Simulation summary

Formula	Space group	Theory	Remark	Result
barium gallium niobium oxide (Ba2GaNbO6)	Fm-3m	mBEEF	-	unit cell volume (40 atoms) 527.0 Å³
Sc7Co12Ni5	P-43m	DFT-r2SCAN	-	unit cell volume (Z = 1) 319.9 Å³
SiGe	P63/mmc	GFN1-xTB (tight binding)	-	cell volume 74.30 Å³; number of atoms in the cell 4
Hg4TeSO8	P2	r2SCAN+D3(BJ)	-	unit cell volume (Z = 1) 249.8 Å³; volume per atom 17.84 Å³
LiInSe2	Pna21	r2SCAN+rVV10	-	unit cell volume (Z = 4) 414.7 Å³; volume per atom 25.92 Å³
lanthanum cobalt nickel selenide (La2CoNiSe6)	R-3	rSCAN	-	unit-cell volume (hexagonal axes) 644.0 Å³; number of atoms in the cell 30; volume per atom 21.47 Å³
SrLaTi2O6	Pc	r2SCAN+U	-	cell volume (Z = 2) 244.6 Å³
grandidierite (MgAl3SiO6(BO3))	-	DFT-r2SCAN	-	unit-cell volume 653.4 Å³; number of atoms in the cell 60
ilmenite magnesium metastannate	-	DFT-HSE06	-	conventional cell volume (hexagonal axes) 337.6 Å³; number of formula units Z 6; volume per atom 11.25 Å³
sodium barium magnesium hydride (Na2Ba5Mg3H18)	R-3	DFT-r2SCAN	-	cell volume (hexagonal axes, Z = 3) 1268 Å³
KLu(CO3)2	R-3m	DFT-r2SCAN	-	unit cell volume (hexagonal axes) 411.3 Å³; number of formula units Z 3; volume per atom 13.71 Å³
HfAuCl6	P-1	r2SCAN+D3(BJ)	-	conventional cell volume (8 atoms) 199.4 Å³
cesium potassium vanadium chloride (Cs2KVCl6)	Fm-3m	DFT-r2SCAN	-	unit cell volume (Z = 4) 1229 Å³
strontium molybdenum fluoride (SrMoF6)	C2/m	DFT-r2SCAN	doubtful: it relaxed to a cell whose proportions differ from the given one's by over 8%	conventional cell volume (Z = 2) 225.4 Å³
SrNi2Cu3 intermetallic	P6/mmm	DFT-PBEsol	-	unit cell volume (Z = 1) 87.23 Å³
CuCrP2S6	Cc	DFT-PBE	-	conventional cell volume 917.2 Å³; number of formula units Z 4